First-principles data

Q: What does r2SCAN+SOC give for hole carriers in PdGeS3 in C2/m (remark: The undoped crystal's own electrons and holes change the coefficient by 10 μV/K or more up to 10¹⁸ per cm³ at 900 K, and the second set's often at heavier doping and lower temperature too. Those values hang on the gap, and on giving electrons and holes the same relaxation time. r2SCAN usually makes a gap too narrow)?
A: The peak thermoelectric power factor per relaxation time at 600 K is 19 ×10¹⁰ W/(m K² s).

Task: estimate the HSE06+SOC result for hole carriers in AgMg2InTe4 (silver magnesium indium telluride) in I-42m.
Answer: peak thermoelectric power factor per relaxation time at 300 K 6.8 ×10¹⁰ W/(m K² s), peak thermoelectric power factor per relaxation time at 600 K 19 ×10¹⁰ W/(m K² s) and peak thermoelectric power factor per relaxation time at 900 K 33 ×10¹⁰ W/(m K² s)

Q: What does HSE06+SOC give for n-type carriers in CuPt-ordered Ga0.5Al0.5As?
A: The peak thermoelectric power factor per relaxation time at 300 K is 13 ×10¹⁰ W/(m K² s), the peak thermoelectric power factor per relaxation time at 600 K is 48 ×10¹⁰ W/(m K² s) and the peak thermoelectric power factor per relaxation time at 900 K is 95 ×10¹⁰ W/(m K² s).

Task: estimate the r2SCAN+SOC result for holes in Tl2HgSnTe4 in I-42m (remark: The undoped crystal's own electrons and holes change the coefficient by 10 μV/K or more up to 10¹⁸ per cm³ at 300 K, up to 10¹⁹ at 600 K and up to 10²⁰ at 900 K, and the second set's often at heavier doping and lower temperature too. Those values, of which some even have their sign reversed, hang on the gap, and on giving electrons and holes the same relaxation time. r2SCAN usually makes a gap too narrow. HSE06 gives these bands a gap of 0.38 eV).
Answer: peak thermoelectric power factor per relaxation time at 300 K 3.7 ×10¹⁰ W/(m K² s), peak thermoelectric power factor per relaxation time at 600 K 10 ×10¹⁰ W/(m K² s) and peak thermoelectric power factor per relaxation time at 900 K 19 ×10¹⁰ W/(m K² s)

Task: estimate the HSE06+SOC result for n-type carriers in PdGeS in Pca2_1.
Answer: peak τ-scaled power factor σS²/τ at 600 K under the constraint abs(S) ≥ 100 μV K⁻¹ 22 ×10¹⁰ W/(m K² s) and peak τ-scaled power factor σS²/τ at 900 K under the constraint abs(S) ≥ 100 μV K⁻¹ 47 ×10¹⁰ W/(m K² s)

Q: What does r2SCAN+SOC give for n-type carriers in Cd2OSe in I-42d (remark: The undoped crystal's own electrons and holes change the coefficient by 10 μV/K or more up to 10¹⁸ per cm³ at 600 K and up to 10¹⁹ at 900 K, and the second set's often at heavier doping and lower temperature too. Those values hang on the gap, and on giving electrons and holes the same relaxation time. r2SCAN usually makes a gap too narrow. HSE06 gives these bands a gap of 0.81 eV)?
A: The peak τ-scaled power factor σS²/τ at 900 K under the constraint abs(S) ≥ 100 μV K⁻¹ is 5.1 ×10¹⁰ W/(m K² s).

Q: What does HSE06+SOC give for hole carriers in ordered Cd0.5Zn0.5Se in Cm?
A: The peak τ-scaled power factor σS²/τ at 300 K under the constraint abs(S) ≥ 100 μV K⁻¹ is 6.6 ×10¹⁰ W/(m K² s) and the peak τ-scaled power factor σS²/τ at 600 K under the constraint abs(S) ≥ 100 μV K⁻¹ is 22 ×10¹⁰ W/(m K² s).

Q: What does r2SCAN+SOC give for hole carriers in lithium nitrate in R-3c?
A: The peak thermoelectric power factor per relaxation time at 300 K is 43 ×10¹⁰ W/(m K² s), the peak thermoelectric power factor per relaxation time at 600 K is 54 ×10¹⁰ W/(m K² s) and the peak thermoelectric power factor per relaxation time at 900 K is 56 ×10¹⁰ W/(m K² s).

Q: What does r2SCAN+SOC give for holes in Ge4Se3S in P-1 (remark: The undoped crystal's own electrons and holes change the coefficient by 10 μV/K or more up to 10¹⁸ per cm³ at 900 K, and the second set's often at heavier doping and lower temperature too. Those values hang on the gap, and on giving electrons and holes the same relaxation time. r2SCAN usually makes a gap too narrow. HSE06 gives these bands a gap of 1.43 eV)?
A: The peak thermoelectric power factor per relaxation time at 300 K is 11 ×10¹⁰ W/(m K² s), the peak thermoelectric power factor per relaxation time at 600 K is 30 ×10¹⁰ W/(m K² s) and the peak thermoelectric power factor per relaxation time at 900 K is 48 ×10¹⁰ W/(m K² s).